Computed values

compound & space group & case & functional & remark & result \\
\hline
Ag₂BeGeSe₄ & I4̄, #82 & negative charge carriers (e⁻) & HSE06 + spin-orbit coupling & - & max. power factor/τ (T = 300 K) 4.2 ×10¹⁰ W/(m K² s); max. power factor/τ (T = 600 K) 13 ×10¹⁰ W/(m K² s); max. power factor/τ (T = 900 K) 23 ×10¹⁰ W/(m K² s) \\
CaSc5Al3 & P63/mcm & - & r²SCAN & - & net magnetization 0.090 T; spin polarisation P(EF) 57 % \\
Sb₂Se₂Te & R3̄m, #166 & +1.5% shear strain between [11-20] and [0001] & HSE06+D3 & without LO-TO splitting & highest-frequency Γ mode without LO–TO splitting 206 cm^-1 \\
δ-SrSiO₃ & - & - & G₀W₀@r2SCAN & - & quasi-particle gap from single-shot GW 7.62 eV \\
Bi₁₅Po₂O₁₆Cl₁₅ & P4mm, #99 & - & r2SCAN+rVV10 & - & mean atomic volume 19.1 Å3/atom \\
CsRbAgSb & Ama2 & - & r2SCAN+rVV10 & - & hole mass along the a-axis 3.0 m0; hole effective mass along [010] 3.2 m0; m*h,∥c 5.2 m0 \\
KZn2UCl8 & R-3 & - & r2SCAN+U & - & ΔE to next VB (same spin) 0.00 eV; energy distance to the opposite-spin VBM 1.95 eV \\
cubic Co₂MnGe(110) grown on tetragonal TiH₂(101) & - & - & r2SCAN+rVV10 & - & work per unit area to separate the interface into two free surfaces 2.55 J m-2; minimum atom–atom distance between film and substrate 1.80 Å; work function difference (film minus the substrate) 0.55 eV \\
NiCu₄Al₂ & Cm, #8 & (010) surface, 8.9 Å film & LDA & - & calculated electronic band gap 0.00 eV \\
Sr2Pd3CuGe4 & P-4m2 & - & r²SCAN & - & ε2^inter(3 eV) 5.0; ε2^inter(5 eV) 7.2 \\
ScPdAg₂ & F4̄3m, #216 & - & r²SCAN & - & optical reflectivity R at 450 nm 42 %; optical reflectivity R at 550 nm 27 %; optical reflectivity R at 633 nm 33 %; optical reflectivity R at 650 nm 50 % \\
Dion–Jacobson CsNdTa₂O₇ & P4/mmm, #123 & - & r²SCAN & - & CBM effective mass 0.52 m0 \\
MgV2Cl6 & C2/m & - & r2SCAN+U+rVV10 & - & distance between the nearest magnesium and chlorine atoms 2.49 Å; distance between the nearest vanadium and chlorine atoms 2.49 Å \\
Sr2LaSbO6 & R-3 & at 300 K & r²SCAN & - & lattice thermal conductivity along the a axis within a single 100 nm grain 1.4 W/m·K; κL along b in a single 100 nm grain 1.4 W/m·K; lattice thermal conductivity κL of an individual 100 nm crystallite along the c axis 1.1 W/m·K \\
BaCr(BO₃)₂ & P1̄, #2 & - & HSE06 & - & maximum magnitude of the atomic-sphere moment μ(Cr) 1.72 μB \\
ordered Cs₁.₅Rb₀.₅Se & P4̄m2, #115 & at 0.5 GPa & r2SCAN+D3(BJ)-ATM & without LO-TO splitting & highest-frequency Γ mode without LO–TO splitting 113 cm^-1 \\
VPt₆Pd & P4/mmm, #123 & Oᵢ⁰ center, 32-atom cell, from the pure elements & r2SCAN+rVV10 & doubtful: it includes the strain energy of another functional's geometry & defect formation enthalpy ΔHf 2.65 eV \\
CeOsGe3 & I4mm & - & r²SCAN & - & cerium 5d density of states at the Fermi energy per eV per cerium atom 0.26; cerium 4f density of states at the Fermi energy per eV per cerium atom 1.05; osmium 5d density of states at the Fermi energy per eV per osmium atom 0.57; germanium 4s density of states at the Fermi energy per eV per germanium atom 0.050; germanium 4p density of states at the Fermi energy per eV per germanium atom 0.22 \\
Mn₂TeI₈ & C2/m, #12 & - & r2SCAN+U+rVV10 & - & Mn-site μ_spin magnitude (incl. SOC) 4.46 μB \\
ScZr2Zn & I4/mmm & - & r²SCAN & - & plasma frequency 2.63 eV; Fermi velocity vF (rms) 2.80 ×10⁵ m/s; ρ0λ product 20.9 ×10⁻¹⁶ Ω m²; plasma frequency along the direction where it is lowest 1.59 eV; maximum plasma energy ħω_p 3.02 eV; figure of merit ρλ along the optimal transport axis 16.2 ×10⁻¹⁶ Ω m² \\
KScMo₂O₈ & P3̄m1, #164 & - & r2SCAN + spin-orbit coupling & - & VB spin splitting 0.00 meV; k-linear spin-splitting coefficient of the valence band 0.00 eV Å; spin splitting of the conduction band 0.00 meV; conduction-band spin-splitting coefficient α 0.00 eV Å \\
cubic Cu₂O(111)/trigonal Ba₅Nb₄O₁₅(0001) junction & - & - & r2SCAN+rVV10 with HSE06 band edges & - & valence-band edge of the film above that of the substrate 2.59 eV; conduction-band edge of the film above that of the substrate 0.44 eV \\
Hf6CrTe2 & P-62m & - & r²SCAN & - & calculated electronic band gap 0.00 eV \\
C₈H₇Br₂NO & P2₁/c, #14 & - & r2SCAN+rVV10 & - & effective mass of electrons at an angle of 15° to the normal of the (100) plane 8.8 m0; conduction-band effective mass at 15° from the c axis 14 m0; electron effective mass along b 14 m0 \\
IrGe & C2/m, #12 & - & PBEsol & - & lowest Γ-point phonon frequency excluding acoustic modes (imaginary reported as negative) -68.80 cm^-1 \\
Y₃RhGa₃Si₂ & P6̄2m, #189 & - & HSE06 & - & mean atomic volume 19.0 Å3/atom \\
LiLa₂FeO₆ & R3̄, #148 & - & r2SCAN+U & - & CBM effective mass 2.50 m0 \\
tetragonal NbAs(001) grown on cubic YRh₂(110), fit 4 & - & - & r2SCAN+rVV10 & - & minimum atom–atom distance between film and substrate 2.35 Å \\
ZrTiTe & Pnma, #62 & - & r²SCAN & - & zirconium 4d density of states at the Fermi energy per eV per zirconium atom 0.57; titanium 3d density of states at the Fermi energy per eV per titanium atom 0.55; tellurium 5s density of states at the Fermi energy per eV per tellurium atom 0.007; tellurium 5p density of states at the Fermi energy per eV per tellurium atom 0.041 \\
cubic MnS(100)/rhombohedral Al₂O₃(112̄3) junction, fit 2 & - & - & r2SCAN+rVV10 with HSE06 band edges & - & valence-band edge of the film above that of the substrate 3.19 eV; conduction-band edge of the film above that of the substrate -2.19 eV \\
Gd₂InSbO₇ & Imma, #74 & - & r²SCAN & - & ΔHf -2.72 eV per atom \\
CaIrF₆ & R3̄, #148 & - & r²SCAN & - & number of 5d electrons per iridium atom in filled states 6.4; mean energy of the filled iridium 5d states measured from the valence band edge -3.28 eV; number of 2p electrons per fluorine atom in filled states 5.6; mean energy of the filled fluorine 2p states measured from the valence band edge -4.59 eV \\